Compound & Symmetry & System & Functional & Remark & Result \\
\hline
orthorhombic NiTeO$_{3}$ & Pnma, orthorhombic & temperature: 300 & Boltzmann equation in the hybrid HSE06 & without scattering by spins & mean lattice thermal conductivity at 300 K by the Boltzmann equation in HSE06 4.03 W/(m K); lattice thermal conductivity in its worst direction at 300 K by the Boltzmann equation in HSE06 3.80 W/(m K); ratio of the best direction's lattice thermal conductivity to the worst's at 300 K by the Boltzmann equation in HSE06 1.14 \\
Sc4Pd2Ag & - & (0001) film, about 15 Å thick (on the ordered crystal's own axes) & optB88-vdW & - & density of states within about 0.2 eV of the Fermi level 1.027 states/eV per atom \\
cubic CrGe$_{4}$ & Im$\bar{3}$m, cubic & - & DFT (r2SCAN) & - & net magnetic moment 0.46 μB/atom \\
SrSiTeO6 & P312 & - & DFT (r2SCAN) & - & largest longitudinal e 0.21 C/m²; largest longitudinal d 1.8 pC/N; largest shear d 5.0 pC/N; size of hydrostatic d 0.0 pC/N; largest longitudinal g 20.2 mV m/N; largest thickness coupling k2 0.2 % \\